Computed values

When NaCl-type potassium iodide is calculated with r2SCANh, the calculated band gap is 5.13 eV. In the lab, KI (Fm-3m) shows a band gap of 6.34 eV.